With r²SCAN, we obtain for monoclinic sodium titanium oxide Na₂TiO₃ (space group C2/m, No. 12) an E_f of -2.7 eV atom⁻¹. Experiment gives Na2TiO3 (phase not stated) a formation enthalpy of -1576.1 kJ/mol (298 K). Calculations on ThRhGe (space group Pnma) with r²SCAN yield an E_f of -1.0 eV atom⁻¹.